DFT results

PuCaLiO₅ (space group No. 15) was studied in r²SCAN, where its volume equals 13.8 Å³ per atom.
BiInCs₂Br₆ (space group No. 225) ((001)-plane biaxial strain: +2%, cell clamped out of plane) was studied in evGW0@PBEsol, where its calculated band gap equals 1.99 eV.
AlFe₂Nd (space group No. 51) was studied in r2SCAN+DMFT at 600 K with a fixed double counting, where its resistivity's change with a tenth of the assumed scattering rate equals 17 %, its paramagnet's power factor at 600 K by DMFT equals 0.7 μW/(cm K²) and its paramagnet's electronic thermal conductivity at 600 K by DMFT equals 11.2 W/(m K).
WPt2 (space group Immm) was studied in r²SCAN, where its plasma energy equals 6.1 eV, its root mean square Fermi speed equals 0.62 ×10⁶ m/s, its states of both spins at Fermi level equals 0.57 per eV per atom, its electron phonon coupling lambda equals 0.52, its transport electron phonon coupling equals 0.64 and its phonon energy below which half of the transport coupling lies equals 15 meV.
Ga₂Os (space group No. 70) was studied in r²SCAN, where its elastic constant (C44) equals 75.0 GPa, its elastic constant (C55) equals 132 GPa and its elastic constant (C66) equals 115 GPa.
Co₅MnCr₂ (space group No. 139) was studied in r²SCAN, where its nearest neighbours (Co–Co) equals 2.47 Å, its nearest neighbours (Cr–Cr) equals 2.47 Å and its nearest neighbours (Mn–Co) equals 2.47 Å.
Sn₂BaTl₂Se₄ (space group No. 12) was studied in r2SCAN+rVV10, where its field gradient Vzz (Sn) equals -9.90 ×10²¹ V/m² and its field gradient's asymmetry (Sn) equals 0.01.
Within r²SCAN, Ag₂IrLa₅ (space group No. 55) is found to have a nearest neighbours (La–Ir) of 2.71 Å and a nearest neighbours (La–Ag) of 3.20 Å.
Within r2SCAN with spin–orbit coupling, hole carriers in zinc metavanadate (space group No. 60) is found to have a Seebeck coefficient at 900 K (doping 1e+18 per cm³) of 865 μV/K, a Seebeck coefficient at 900 K (doping 1e+19 per cm³) of 667 μV/K, a Seebeck coefficient at 900 K (doping 1e+20 per cm³) of 468 μV/K and a Seebeck coefficient at 900 K (doping 1e+21 per cm³) of 269 μV/K.
Magnesium on the cadmium site (Mg_Cd) in ordered Mg₀.₅Hg₀.₂₅Cd₀.₂₅S (space group No. 121) (under the most favorable growth conditions for the defect) was studied in r2SCAN with HSE06 band edges (remark: further charges may be stable), where its formation energy with Fermi level at valence band top (charge +2) equals -0.08 eV and its formation energy with Fermi level at valence band top (charge 0) equals 0.02 eV.
Within r2SCAN+U, Ba2LuFeO6 (space group Fm-3m) is found to have a highest phonon frequency of 666 cm-1, a mean phonon frequency of 293 cm-1, a Debye temperature of the mean phonon frequency of 561 K, a widest phonon gap of 75 cm-1, a zero point energy of 54.4 meV/atom and an isochoric specific heat at 298 K of 0.343 J/(g K).
Within r²SCAN, the (101̄0) RhPdSe₃ surface (space group No. 148) (3.7 Å thick) is found to have a mean distance to the nearest neighbour of 2.369 Å, a distance between the film's outermost nuclei of 2.378 Å and a shortest distance between two atoms of 2.301 Å.